Simulation summary

monoclinic SrCF (C2/m, #12), $\mathrm{v_{F}}$; DD-RSH-CAM (remark: further charges may be stable); transition level above valence band (+1/0) 5.35 eV; transition level below conduction band (+1/0) 1.72 eV
monoclinic C$_{14}$H$_8$Cu$_2$N$_6$O (C2/c, #15), $\mathrm{v_{C}}$, 8f site at (0.05, 0.29, 0.44); r2SCAN+rVV10 with HSE06 band edges (remark: further charges may be stable); transition level above valence band (0/-1) 0.52 eV; transition level below conduction band (0/-1) 1.33 eV
hexagonal Bi$_2$Si$_3$O$_9$ (P6$_3$/m, #176), $\mathrm{Bi_{i}}$; r2SCAN with HSE06 band edges (remark: further charges may be stable); transition level above valence band (-1/-2) 4.66 eV
tetragonal BaMo$_4$O$_8$(PO$_4$)$_2$ (I$\bar{4}$2m, #121), $\mathrm{Fe_{Mo}}$; HSE06 (remark: further charges may be stable); transition level above valence band (0/-1) 0.73 eV; transition level below conduction band (0/-1) 2.48 eV
HfZrO4 (Pc), Al on Hf's site next to Ta on Hf's site, an ordered alloy; PBE0 (remark: some electrons of Al_Hf–Ta_Hf(-4) may be the host's own; Al_Hf–Ta_Hf(-4) may not be converged); transition level above valence band (-2/-4) 5.63 eV
wurtzite AlN (P63mc), B on Al's site next to interstitial N; PBE0; transition level above valence band (+3/+2) 0.75 eV; transition level above valence band (+2/+1) 1.65 eV; transition level above valence band (+1/0) 2.01 eV; transition level above valence band (0/-1) 3.13 eV
triclinic TaI$_2$Cl$_3$ (P$\bar{1}$, #2), $\mathrm{W_{Ta}}$; r2SCAN+rVV10 with HSE06 band edges; transition level above valence band (+1/0) 0.76 eV; transition level below conduction band (+1/0) 1.68 eV; transition level above valence band (0/-1) 2.04 eV; transition level below conduction band (0/-1) 0.40 eV
triclinic Cs$_3$LiTi$_7$O$_{16}$ (P1, #1), $\mathrm{Nb_{Ti}}$, at (0.28, 0.4, 0.37), Wyckoff 1a; HSE06; transition level above valence band (+1/0) 3.83 eV; transition level below conduction band (+1/0) 0.73 eV; transition level above valence band (0/-1) 4.31 eV; transition level below conduction band (0/-1) 0.25 eV
half-Heusler LaPdBi, $\mathrm{O_{Bi}}$; r2SCAN+rVV10 with HSE06 band edges; transition level above valence band (+1/0) 0.46 eV; transition level below conduction band (+1/0) 0.01 eV
monoclinic Cu$_2$CdGeTeSe$_3$ (Cm, #8), $\mathrm{Sb_{Ge}}$; r2SCAN+rVV10 with HSE06 band edges; transition level above valence band (+1/0) 0.58 eV; transition level below conduction band (+1/0) 0.22 eV
cubic Zn$_3$BeTe$_4$ (P$\bar{4}$3m, #215), $\mathrm{Zn_{i}}$; HSE06 (remark: further charges may be stable); transition level above valence band (+2/+1) 1.17 eV; transition level below conduction band (+2/+1) 1.61 eV; transition level above valence band (+1/0) 1.37 eV; transition level below conduction band (+1/0) 1.41 eV; transition level above valence band (0/-2) 2.67 eV; transition level below conduction band (0/-2) 0.11 eV
SrMg3TiN4 (I41/a), Ti vacancy; HSE06; transition level above valence band (+4/+3) 0.19 eV; transition level below conduction band (+4/+3) 3.41 eV; transition level above valence band (+3/+2) 1.01 eV; transition level below conduction band (+3/+2) 2.58 eV; transition level above valence band (+2/+1) 1.92 eV; transition level below conduction band (+2/+1) 1.68 eV